Q: What does r²SCAN give for CaSc₃Pd₈ (No. 160)?
A: The Fermi-level density of states is 0.52 per eV per atom.

Q: What does r²SCAN give for YAg₂Sn₂ (No. 139)?
A: The Fermi-level density of states is 0.23 per eV per atom.

Q: What does r²SCAN give for Ca8Mg2Cu (C2/m)?
A: The Fermi-level density of states is 1.09 per eV per atom.

Task: estimate the r²SCAN result for LaMg₅Rh₂ (No. 71).
Answer: Fermi-level density of states 0.46 per eV per atom

Task: estimate the r²SCAN result for Tl3O4 (Fd-3m).
Answer: Fermi-level density of states 0.25 per eV per atom

Q: What does r²SCAN give for CaCu5-type GdFe₅?
A: The Fermi-level density of states is 0.72 per eV per atom.

Q: What does r²SCAN give for Y₂Co₅Ga₂ (No. 166)?
A: The Fermi-level density of states is 0.60 per eV per atom.

Q: What does r²SCAN give for Sc₆Ti₇Ni₁₆ (No. 225)?
A: The Fermi-level density of states is 0.35 per eV per atom.

Task: estimate the r²SCAN result for LaScIr (No. 129).
Answer: Fermi-level density of states 1.08 per eV per atom

Q: What does r²SCAN give for VWMo (No. 107)?
A: The Fermi-level density of states is 0.38 per eV per atom.

Q: What does r²SCAN give for ordered Au₃Ga₀.₅Al₀.₅ (No. 139)?
A: The Fermi-level density of states is 0.34 per eV per atom.

Q: What does r²SCAN give for ZrPd₆Si₄ (No. 187)?
A: The Fermi-level density of states is 0.47 per eV per atom.

Task: estimate the r²SCAN result for V₃Mo₆Cr₂ (No. 12).
Answer: Fermi-level density of states 0.58 per eV per atom

Task: estimate the r²SCAN result for Sc₃Zr₂Fe₂ (No. 12).
Answer: Fermi-level density of states 0.90 per eV per atom

Task: estimate the r²SCAN result for ordered Hf₂NiAs₀.₅P₀.₅ (No. 6).
Answer: Fermi-level density of states 0.52 per eV per atom

Task: estimate the r²SCAN result for Zr2Ir3Si (R-3m).
Answer: Fermi-level density of states 0.48 per eV per atom